DFT results

ReMo4Nb7O32(01-1) surface [P1]
functional: r2SCAN
remark: perhaps lowered by a distortion
surface energy: 0.7 J m⁻²

Zn2K4Cs2O5(111) surface [C2/m]
functional: r2SCAN
surface energy: 0.3 J m⁻²

Ca4YIn5 [P4/mmm], (110) surface, 10.7 Å film
functional: r²SCAN+D3(BJ)+SOC
remark: doubtful: it includes the strain energy of another functional's geometry
surface energy: 0.9 J m⁻²

CsCl-type TlLa(110) surface
functional: r²SCAN+rVV10
surface energy: 0.9 J m⁻²

TiZrSi4(100) surface [Pmma], t_film = 3.6 Å
functional: r²SCAN+D3(BJ)
surface energy: 1.9 J m⁻²

niggliite (SnPt), (20-21) surface plane
functional: PBEsol
surface energy: 1.3 J m⁻²

β-Cu4Ti(100) surface, t_film = 4.5 Å
functional: r2SCAN
surface energy: 1.7 J m⁻²

BiCuSF2(100) surface [Cmcm], t_film = 5.8 Å
functional: HSE06
surface energy: 0.4 J m⁻²

Y2CaK2Te5(0001) surface [R3m]
functional: r²SCAN+rVV10
remark: may be polar
surface energy: 0.5 J m⁻²

Sc2GdRb3O6(101) surface [I-42d]
functional: r2SCAN
remark: perhaps lowered by a distortion
surface energy: 0.9 J m⁻²

Al4Ag8Ba(310) surface [I4/mmm]
functional: r2SCAN
surface energy: 0.9 J m⁻²

AlAgCo2(11-20) surface [P3m1], t_film = 6.7 Å
functional: EAM (force field)
surface energy: 1.4 J m⁻²

V6Ti6Zn8N9(0001) surface [P-3]
functional: r2SCAN
surface energy: 0.9 J m⁻²

Pt12Ni12Si22BAs(001) surface [P1], NM calculation
functional: r2SCAN
surface energy: 1.2 J m⁻²

ZnCuKTe2(103) surface [I-4m2]
functional: r²SCAN+rVV10
remark: may be polar
surface energy: 0.3 J m⁻²

Ti9N7 [P-1], (113) surface
functional: r2SCAN
surface energy: 1.7 J m⁻²

ZrTlCsTe3(010) surface [P2_1/c]
functional: r2SCAN
surface energy: 0.1 J m⁻²

GaMgAgTe3(510) surface [C222_1]
functional: r²SCAN+rVV10
remark: perhaps lowered by a distortion
surface energy: 0.5 J m⁻²

SrVSe3 [P21], (10-1) surface
functional: r2SCAN
remark: perhaps lowered by a distortion
surface energy: 0.3 J m⁻²

Ru3YSi2(0001) surface [P6/mmm], terminated by half a layer of YSi2 over 3 Ru
functional: r2SCAN
surface energy: 2.6 J m⁻²

Zn3SeS2(101) surface [Cc]
functional: r2SCAN
surface energy: 0.5 J m⁻²

Ga2LiSbSe2(101) surface [I-4m2]
functional: r²SCAN+rVV10
remark: may be polar
surface energy: 0.6 J m⁻²

WTl2O4(013) surface [P2_12_12_1]
functional: r²SCAN+rVV10
surface energy: 0.4 J m⁻²

B5As3Sb2 [C2], (100) surface, 7.8 Å film
functional: r2SCAN
surface energy: 1.6 J m⁻²

Cu2Si(10-10) surface [P-62m], t_film = 9.9 Å
functional: PBEsol
surface energy: 1.3 J m⁻²

BiCaS2F(001) surface [P4/nmm], terminated by S over Bi
functional: r²SCAN+rVV10
surface energy: 0.3 J m⁻²

In2TeSe(10-17) surface [P-6m2]
functional: r2SCAN
remark: may be polar
surface energy: 0.4 J m⁻²

NiAs-type ZrTe(10-12) surface [P6_3/mmc]
functional: r²SCAN+rVV10
surface energy: 1.0 J m⁻²

Ag2PtMg6(10-10) surface [P-3m1], t_film = 8.1 Å
functional: r2SCAN
remark: doubtful: the cells may differ in a second way, such as a distortion that only some of them made, so their differences needn't come from the stated change
surface energy: 0.9 J m⁻²

Cu3VO4 [Pmn21], (230) surface
functional: r2SCAN
remark: perhaps lowered by a distortion
surface energy: 0.4 J m⁻²

LiCa3RuO6 [R-3c], (11-20) surface
functional: r2SCAN
surface energy: 1.1 J m⁻²

TlBi3Te2I6 [C2], (111) surface
functional: r²SCAN+rVV10
surface energy: 0.2 J m⁻²